crystal, space group, method, remark, result
C₄H₄Cl₂HgN₂, C2/c, rVV10, -, unit cell volume 684.3 Å³; number of atoms in the cell 52; volume per atom 13.16 Å³
La3CoC4, C2/m, r²SCAN, -, unit-cell volume 272.3 Å³; number of formula units Z 2; volume per atom 17.02 Å³
TiNbSiGe, Pmm2, PET-OMat-S (machine-learned potential), doubtful: it relaxed to a cell whose proportions differ from the given one's by over 8%, volume of the conventional unit cell 64.89 Å³; number of atoms in the cell 4
intermetallic YNiPdAl₃, P6₃/mmc, PET-OMat-S (machine-learned potential), -, unit-cell volume (Z = 2) 202.5 Å³
Cu3AsO4, I-42m, r²SCAN, -, unit cell volume (16 atoms) 191.5 Å³
intermetallic Lu₂Cu₂In, P4/mbm, MACE-MPA-0 (machine-learned potential), -, unit cell volume 203.5 Å³; number of formula units Z 2
Cs2Rb2OIBr, I4mm, optB88-vdW, -, conventional cell volume (Z = 2) 543.5 Å³
Mg₂CdS₂Te, Cm, PET-MAD-S 1.6 (machine-learned potential), -, unit-cell volume 253.6 Å³; number of atoms in the cell 12
intermetallic Cu₄InAl, C2/m, HSE06, -, unit cell volume 167.2 Å³; number of atoms in the cell 12
Cd₅SSe₄, Imm2, PBE, -, cell volume 579.0 Å³; number of formula units Z 2; volume per atom 28.95 Å³
CdZn₂HgSe₃Te, Cm, r2SCANh, -, unit cell volume (16 atoms) 434.8 Å³; volume per atom 27.18 Å³
intermetallic Sr₂LiAl₇, P4̄m2, PBEsol, -, cell volume 219.5 Å³; number of formula units Z 1; volume per atom 21.95 Å³
SmSF, P4/nmm, PBEsol, -, volume of the conventional unit cell (Z = 2) 101.4 Å³
strontium lanthanum oxide SrLa₂O₄, R3̄m, HSE06, -, "unit cell volume (hexagonal axes, 21 atoms) 417.1 Å³; volume per atom 19.86 Å³"
Sr2FeVO6, P4/mmm, PET-OMat-S (machine-learned potential), -, unit cell volume 120.5 Å³; number of formula units Z 1; volume per atom 12.05 Å³
intermetallic WCuAl, Imma, r2SCAN+rVV10, -, unit cell volume 158.9 Å³; number of formula units Z 4; volume per atom 13.24 Å³
LuScBr₄Cl₂, C2/m, r2SCAN+rVV10, -, unit cell volume (16 atoms) 472.2 Å³
intermetallic Mg₄Au₃Ga, R3̄m, PBEsol, -, "unit cell volume (hexagonal axes, Z = 3) 420.0 Å³"
KO₃Br, R3m, LDA, -, "cell volume (hexagonal axes, Z = 3) 227.4 Å³"
russellite Bi₂WO₆, -, B3LYP, -, unit cell volume (36 atoms) 537.1 Å³
InN, F-43m, r²SCAN, -, volume of the conventional unit cell 125.3 Å³; number of atoms in the cell 8
intermetallic TiNb₂Mn, Immm, HSE06, -, unit cell volume (8 atoms) 125.1 Å³
cadmium mercury zinc selenide Cd₄HgZnSe₆, P3m1, Stillinger-Weber (force field), -, volume of the unit cell 322.0 Å³; number of formula units Z 1; volume per atom 26.84 Å³
CuIn₂SbS₂, I4̄m2, PBE, -, unit cell volume 315.6 Å³; number of atoms in the cell 12; volume per atom 26.30 Å³
V2Sn, I4/mmm, OFR2, -, volume of the conventional unit cell 92.77 Å³; number of formula units Z 2
calcium vanadium oxide CaV₂O₆, Pbcn, r²SCAN, -, unit cell volume 406.1 Å³; number of atoms in the cell 36; volume per atom 11.28 Å³
potassium chromium fluoride KCr₂F₅, P2₁/m, r2SCAN+U+rVV10, -, unit cell volume 232.2 Å³; number of formula units Z 2
ZnAsSe, P3̄m1, PET-MAD-S 1.6 (machine-learned potential), -, conventional cell volume (6 atoms) 155.4 Å³
NbOF, P2/m, r²SCAN, -, unit cell volume (Z = 6) 276.8 Å³; volume per atom 15.38 Å³
GeHfSn₂Si₂N₈, Pm, PET-OMat-S (machine-learned potential), -, unit cell volume (14 atoms) 196.2 Å³; volume per atom 14.01 Å³
Ba₂SnGeO₆, P3̄m1, r²SCAN, -, cell volume (10 atoms) 154.6 Å³
strontium cobalt iron oxide Sr₂CoFeO₆, I4/mmm, r²SCAN, -, volume of the conventional unit cell 225.2 Å³; number of atoms in the cell 20